Computed values

- Mg2Cd3S3Se2 in R3m: DFT-r2SCAN unit cell volume (hexagonal axes) 769.7 Å³, number of formula units Z 3
- W2TiGeSi5 in I4mm, #107: PET-MAD-S 1.6 (machine-learned potential) unit cell volume 247.7 Å³, number of formula units Z 2, volume per atom 13.76 Å³
- h-BTO: DFT-PBEsol unit cell volume (Z = 6) 389.2 Å³, volume per atom 12.97 Å³
- CuIrAl in Pmmm, #47: PET-OMat-S (machine-learned potential) unit cell volume 49.56 Å³, number of formula units Z 1
- stannic oxide in R32, #155: rigid-ion Morse (force field) unit cell volume (hexagonal axes, Z = 9) 783.9 Å³
- PZT 50/50 in P4mm, #99: PW91 unit cell volume 141.3 Å³, number of atoms in the cell 10
- SrMg2Al2 in I4/mmm, #139: DFT-PBEsol unit cell volume 248.3 Å³, number of atoms in the cell 10, volume per atom 24.83 Å³
- InGa3PBi2Sb in Cm, #8: PET-OMAD-S (machine-learned potential) unit cell volume 464.6 Å³, number of atoms in the cell 16, volume per atom 29.04 Å³
- Au4AgIn in P2/m, #10: DFT-PBEsol unit cell volume (Z = 1) 105.2 Å³, volume per atom 17.54 Å³
- TmIr2P2 in P4/nmm, #129: DFT-r2SCAN unit cell volume 157.9 Å³, number of formula units Z 2
- HfV(BO3)2 in R-3: r²SCAN+U unit cell volume (hexagonal axes, Z = 3) 302.7 Å³
- KLiTa2O6 in R3: DFT-PBEsol unit cell volume (hexagonal axes) 369.5 Å³, number of atoms in the cell 30
- VCd12 in Im-3: MACE-MPA-0 (machine-learned potential) unit cell volume (26 atoms) 588.7 Å³
- K2Zn3P2Cl2 in Ima2: DFT-PBE unit cell volume (36 atoms) 1010 Å³, volume per atom 28.05 Å³
- YCoB4 in Pbam: DFT-r2SCAN unit cell volume (24 atoms) 228.0 Å³
- Nb3Te4 in P6_3/m, #176: DFT-PBE unit cell volume (Z = 2) 370.8 Å³
- Sr3V2MoGe3 in Pmma, #51: DFT-r2SCAN unit cell volume (Z = 8) 1699 Å³, volume per atom 23.60 Å³
- TiPd7 in I4/mmm: N12 unit cell volume 235.7 Å³, number of formula units Z 2, volume per atom 14.73 Å³
- wurtzite AlAs in P63mc: GFN1-xTB (tight binding) unit cell volume (Z = 2) 86.76 Å³
- InB4N2As3 in R3m, #160: GFN1-xTB (tight binding) unit cell volume (hexagonal axes) 349.6 Å³, number of formula units Z 3
- magnesia: LAK unit cell volume 74.22 Å³, number of formula units Z 4
- LiSO3F in C2/m: DFT-r2SCAN unit cell volume (24 atoms) 311.8 Å³
- B2 TiRu: r²SCAN-L unit cell volume 29.10 Å³, number of formula units Z 1, volume per atom 14.55 Å³
- HfZrGeSiO8 in I-4, #82: SevenNet-0+D3(BJ) (machine-learned potential) unit cell volume 244.0 Å³, number of atoms in the cell 24, volume per atom 10.17 Å³
- cubic antiperovskite Sr3GeO: SOGGA unit cell volume (Z = 1) 124.9 Å³
- Pa2Sc6C7 in C2/m, #12: DFT-r2SCAN unit cell volume (Z = 2) 454.8 Å³, volume per atom 15.16 Å³
- Sr2NiWO6 in I4/m: DFT-PBEsol unit cell volume 240.1 Å³, number of formula units Z 2
- Ag4TeO5 in C2/c, #15: DFT-r2SCAN unit cell volume (Z = 8) 1095 Å³
- germanium carbide in Pmma, #51: PET-OMat-S (machine-learned potential) unit cell volume (8 atoms) 99.67 Å³
- SO3I2Cl in P-1, #2: HSE06+D3 unit cell volume (14 atoms) 317.1 Å³
- Rb3SrNi2F9 in P-3m1, #164: r²SCAN+U unit cell volume (15 atoms) 234.3 Å³
- Ti3Ru2Tl3 in P-62m, #189: optPBE-vdW unit cell volume (Z = 1) 149.2 Å³, volume per atom 18.65 Å³